We ran DFT (r2SCAN) on ThMn2Si2 (I4/mmm) and found that its surface energy γ of the lowest-energy face in its most stable termination is 1.26 J/m² and its electron work function for the energetically most favorable surface orientation and termination is 4.06 eV.